Simulation summary

Task: estimate the r²SCAN+SOC result for MgRuIrSn (Imm2).
Answer: volume per atom 15.5 Å3/atom